Simulation summary

When amorphous (Ta2O5)0.304(Ga2O3)0.296(TiO2)0.4 is calculated with r2SCAN+rVV10 (remark: a learned potential made the glass; this method failed its lab check; its conductivities tend to be low), the Allen-Feldman thermal conductivity at 600 K is 0.919 W m⁻¹ K⁻¹.

We ran r²SCAN on interstitial Si (Si_i) diffusion in ordered In0.5Ga0.5As (P-4m2) (ordered zinc-blende, q=+2) and found that its migration energy barrier E_m parallel to the (0 0 1) plane is 0.77 eV and its upper bound on the 3D migration barrier is 1.13 eV.

Measurements on SnSe2 (P-3m1) find a formation enthalpy of -121.34 kJ/mol. When CdI2-type SnSe2 is calculated with rev-vdW-DF2, the E_f is -0.34 eV/atom.

We ran r²SCAN on Zr4MoN4 (I4/m) and found that its modulus of rigidity is 143 GPa and its E-modulus is 358 GPa.

We ran r2SCAN+rVV10 on MnS2 (P-3m1) and found that its average phonon wavenumber is 250 1/cm, its equivalent Debye temperature for the first phonon frequency moment is 479 K, its largest phonon DOS gap is 30 1/cm, its ZPVE is 46.4 meV/atom and its isochoric specific heat capacity (298 K) is 0.552 J/g·K.

When Ba2Zr6O13 (C2/m) is calculated with r²SCAN, the plasma frequency is 1.90 eV, the rms Fermi velocity ⟨v_F²⟩^(1/2) is 5.36 ×10⁵ m/s, the resistivity–mean free path product (ρλ) is 73.7 ×10⁻¹⁶ Ω m², the lowest Drude plasma frequency is 0.15 eV, the maximum plasma energy ħω_p is 3.27 eV and the ρ_0λ along the best axis is 24.9 ×10⁻¹⁶ Ω m².

When Be3MgS3Se (P3m1) is calculated with r²SCAN, the directional harmonic mean hole mass ⟨1/m_h*⟩⁻¹ is 0.585 m_e.

When Sr2SnS4 (Ama2) is calculated with r2SCAN+rVV10 and r2SCAN, the largest longitudinal component of the piezoelectric stress tensor in any direction is 0.49 C m⁻², the piezoelectric coefficient d_33 maximized over crystal orientation is 15.4 pC/N, the largest shear component of the piezoelectric strain tensor is 33.0 pC/N, the unsigned hydrostatic piezo coefficient d_h is 1.4 pC/N, the effective g_33 along the optimum direction is 145 mV m/N and the largest electromechanical coupling k_t² is 3.9 %.

When C5H7N3 (P212121) is calculated with r2SCAN+rVV10, the E_f is -0.10 eV/atom.

When RbKAuAs (Ama2) is calculated with r2SCAN+rVV10, the electron density-of-states effective mass is 0.46 m_e, the effective density of states in the conduction band at 300 K is 7.8e+18 cm⁻³, the energy separation between the two lowest conduction bands is 0.43 eV, the effective mass of holes is 2.6 m_e, the hole DOS mass m_dh is 3.1 m_e and the VB effective density of states at 300 K is 1.4e+20 cm⁻³.

When the (107) face of YNi3P3 (I4/mmm) (no spin) is calculated with r²SCAN, the surface energy per unit area is 1.00 J/m2.

When a neutral Ge self-interstitial in ordered Hf0.5Ti0.5GeO4 (Cm) (36-atom cell) is calculated with r2SCAN+rVV10, the M_tot per cell is 2 μ_B and the maximum atom-resolved spin moment is 0.638 μ_B.